First-principles data

r2SCAN+U predicts that BaCrP2O7 (P-1) (600 K) has a wavenumber below which modes carry 50% of the heat in a polycrystal with 100 nm grains of 63 cm^-1 and a wavenumber below which modes carry 90% of the heat in a polycrystal with 100 nm grains of 584 cm^-1.

r2SCAN+rVV10 predicts that Ba2Te3 (P-1) (300 K) has a wavenumber below which modes carry 50% of the heat in a polycrystal with 100 nm grains of 34 cm^-1 and a wavenumber below which modes carry 90% of the heat in a polycrystal with 100 nm grains of 83 cm^-1.

DFT-r2SCAN predicts that CuBSeS (Cc) (600 K) has a wavenumber below which modes carry 50% of the heat in a polycrystal with 100 nm grains of 61 cm^-1 and a wavenumber below which modes carry 90% of the heat in a polycrystal with 100 nm grains of 214 cm^-1.

r2SCAN+U predicts that Cs4CaNi3F12 (R-3m) (300 K) has a wavenumber below which modes carry 50% of the heat in a polycrystal with 100 nm grains of 46 cm^-1 and a wavenumber below which modes carry 90% of the heat in a polycrystal with 100 nm grains of 245 cm^-1.

r2SCAN+rVV10 predicts that CuInTeS (Cc) (at 300 K) has a wavenumber below which modes carry 50% of the heat in a polycrystal with 100 nm grains of 41 cm^-1 and a wavenumber below which modes carry 90% of the heat in a polycrystal with 100 nm grains of 84 cm^-1.

DFT-r2SCAN predicts that LaCu3S3 (P-31m) (at 300 K) has a wavenumber below which modes carry 50% of the heat in a polycrystal with 100 nm grains of 48 cm^-1 and a wavenumber below which modes carry 90% of the heat in a polycrystal with 100 nm grains of 84 cm^-1.

r2SCAN+U gives Ni2Mn3O8 (C2/m) (600 K) a wavenumber below which modes carry 50% of the heat in a polycrystal with 100 nm grains of 107 cm^-1 and a wavenumber below which modes carry 90% of the heat in a polycrystal with 100 nm grains of 287 cm^-1.

DFT-r2SCAN predicts that BaSi7P10 (P1) (300 K) has a wavenumber below which modes carry 50% of the heat in a polycrystal with 100 nm grains of 92 cm^-1 and a wavenumber below which modes carry 90% of the heat in a polycrystal with 100 nm grains of 226 cm^-1.

r2SCAN+U gives ilmenite-type MnGeO3 (R-3) (at 300 K) a wavenumber below which modes carry 50% of the heat in a polycrystal with 100 nm grains of 101 cm^-1 and a wavenumber below which modes carry 90% of the heat in a polycrystal with 100 nm grains of 248 cm^-1.

DFT-r2SCAN predicts that stannite Cu2ZnSiSe4 (600 K) has a wavenumber below which modes carry 50% of the heat in a polycrystal with 100 nm grains of 41 cm^-1 and a wavenumber below which modes carry 90% of the heat in a polycrystal with 100 nm grains of 91 cm^-1.

r2SCAN+U gives monoclinic BiMnO3 (C2/c) (300 K) a wavenumber below which modes carry 50% of the heat in a polycrystal with 100 nm grains of 57 cm^-1 and a wavenumber below which modes carry 90% of the heat in a polycrystal with 100 nm grains of 266 cm^-1.

r2SCAN+U gives Zn2MnSbO6 (P1) (300 K) a wavenumber below which modes carry 50% of the heat in a polycrystal with 100 nm grains of 79 cm^-1 and a wavenumber below which modes carry 90% of the heat in a polycrystal with 100 nm grains of 239 cm^-1.

r2SCAN+rVV10 gives SrCaMgAsP (Cmc2_1) (300 K) a wavenumber below which modes carry 50% of the heat in a polycrystal with 100 nm grains of 64 cm^-1 and a wavenumber below which modes carry 90% of the heat in a polycrystal with 100 nm grains of 174 cm^-1.

DFT-r2SCAN predicts that La2Hf2O5S2 (I4/mmm) (300 K) has a wavenumber below which modes carry 50% of the heat in a polycrystal with 100 nm grains of 83 cm^-1 and a wavenumber below which modes carry 90% of the heat in a polycrystal with 100 nm grains of 297 cm^-1.

DFT-r2SCAN gives Sr2OsH6 (Fm-3m) (at 300 K) a wavenumber below which modes carry 50% of the heat in a polycrystal with 100 nm grains of 84 cm^-1 and a wavenumber below which modes carry 90% of the heat in a polycrystal with 100 nm grains of 132 cm^-1.

DFT-r2SCAN predicts that ZnMnS2 (P3m1) (300 K) has a wavenumber below which modes carry 50% of the heat in a polycrystal with 100 nm grains of 67 cm^-1 and a wavenumber below which modes carry 90% of the heat in a polycrystal with 100 nm grains of 133 cm^-1.

DFT-r2SCAN predicts that Sr2LuRuO6 double perovskite (300 K) has a wavenumber below which modes carry 50% of the heat in a polycrystal with 100 nm grains of 73 cm^-1 and a wavenumber below which modes carry 90% of the heat in a polycrystal with 100 nm grains of 202 cm^-1.

DFT-r2SCAN gives Ca3CuIrO6 (C2/c) (600 K) a wavenumber below which modes carry 50% of the heat in a polycrystal with 100 nm grains of 69 cm^-1 and a wavenumber below which modes carry 90% of the heat in a polycrystal with 100 nm grains of 316 cm^-1.

DFT-r2SCAN predicts that BaB2S4 (P21/c) (at 300 K) has a wavenumber below which modes carry 50% of the heat in a polycrystal with 100 nm grains of 56 cm^-1 and a wavenumber below which modes carry 90% of the heat in a polycrystal with 100 nm grains of 307 cm^-1.

r2SCAN+U predicts that Cs2RbMn2F7 (I4/mmm) (300 K) has a wavenumber below which modes carry 50% of the heat in a polycrystal with 100 nm grains of 51 cm^-1 and a wavenumber below which modes carry 90% of the heat in a polycrystal with 100 nm grains of 242 cm^-1.

DFT-r2SCAN gives BaGa2O4 (Cmc2_1) (600 K) a wavenumber below which modes carry 50% of the heat in a polycrystal with 100 nm grains of 46 cm^-1 and a wavenumber below which modes carry 90% of the heat in a polycrystal with 100 nm grains of 201 cm^-1.

r2SCAN+rVV10 gives ZnSnSbAs (R3m) (600 K) a wavenumber below which modes carry 50% of the heat in a polycrystal with 100 nm grains of 47 cm^-1 and a wavenumber below which modes carry 90% of the heat in a polycrystal with 100 nm grains of 89 cm^-1.

DFT-r2SCAN gives AgZn2GaSe4 (Pm) (at 300 K) a wavenumber below which modes carry 50% of the heat in a polycrystal with 100 nm grains of 54 cm^-1 and a wavenumber below which modes carry 90% of the heat in a polycrystal with 100 nm grains of 112 cm^-1.

r2SCAN+rVV10 gives Cu2SiTe3 (Cc) (300 K) a wavenumber below which modes carry 50% of the heat in a polycrystal with 100 nm grains of 46 cm^-1 and a wavenumber below which modes carry 90% of the heat in a polycrystal with 100 nm grains of 100 cm^-1.

DFT-r2SCAN predicts that LaCuO2 (P6_3/mmc) (300 K) has a wavenumber below which modes carry 50% of the heat in a polycrystal with 100 nm grains of 61 cm^-1 and a wavenumber below which modes carry 90% of the heat in a polycrystal with 100 nm grains of 149 cm^-1.

r2SCAN+rVV10 gives Sr2SnS4 (Ama2) (300 K) a wavenumber below which modes carry 50% of the heat in a polycrystal with 100 nm grains of 47 cm^-1 and a wavenumber below which modes carry 90% of the heat in a polycrystal with 100 nm grains of 153 cm^-1.

r2SCAN+U predicts that Co3Al2Si3O12 (Ia-3d) (at 300 K) has a wavenumber below which modes carry 50% of the heat in a polycrystal with 100 nm grains of 168 cm^-1 and a wavenumber below which modes carry 90% of the heat in a polycrystal with 100 nm grains of 523 cm^-1.

DFT-r2SCAN predicts that rhombohedral GdOF (300 K) has a wavenumber below which modes carry 50% of the heat in a polycrystal with 100 nm grains of 94 cm^-1 and a wavenumber below which modes carry 90% of the heat in a polycrystal with 100 nm grains of 231 cm^-1.

DFT-r2SCAN predicts that CuPtGaO4 (Imma) (at 300 K) has a wavenumber below which modes carry 50% of the heat in a polycrystal with 100 nm grains of 70 cm^-1 and a wavenumber below which modes carry 90% of the heat in a polycrystal with 100 nm grains of 304 cm^-1.

DFT-r2SCAN gives Dy3CuSnSe7 (P6_3) (300 K) a wavenumber below which modes carry 50% of the heat in a polycrystal with 100 nm grains of 33 cm^-1 and a wavenumber below which modes carry 90% of the heat in a polycrystal with 100 nm grains of 98 cm^-1.

DFT-r2SCAN predicts that PbAl2O4 (Ama2) (at 300 K) has a wavenumber below which modes carry 50% of the heat in a polycrystal with 100 nm grains of 160 cm^-1 and a wavenumber below which modes carry 90% of the heat in a polycrystal with 100 nm grains of 501 cm^-1.

DFT-r2SCAN predicts that LaAgMo2O8 (I-4) (600 K) has a wavenumber below which modes carry 50% of the heat in a polycrystal with 100 nm grains of 52 cm^-1 and a wavenumber below which modes carry 90% of the heat in a polycrystal with 100 nm grains of 375 cm^-1.